LaLuO3 (Pnma), (001) surface by r2SCAN -> surface energy 1.30 J/m2
orthorhombic K2BaMg2Pb5 (#71) by r2SCAN, with independent particles -> film's extinction coefficient k at 365 nm 2.79, film's refractive index n at 365 nm 1.51
Sc3SiN2 (P63/mmc) by r2SCAN -> net magnetic moment 0.00 μB/atom
cubic YPtCuIn (#216) by r2SCAN -> volume 18.8 Å³/atom
orthorhombic Sr4V2O4(Se2O5)(SeO3)4 (#43) by r2SCAN -> energy above hull 0.0 meV/atom, cohesive energy 4.69 eV/atom, density 4.22 g/cm³
orthorhombic SrAgGa2Sn (#44) by r2SCAN -> states at Fermi level with spin-orbit coupling 0.23 per eV per atom
CsCl-type cadmium oxide, pressurized to 3 GPa by HSE06 -> calculated band gap 0.00 eV; vs lab value: CdO (Fm-3m): optical gap 2.3 eV (undoped)
orthorhombic Tm2Co3Ga9 (#63) by r2SCAN (remark: 4f levels left out) -> calculated band gap 0.00 eV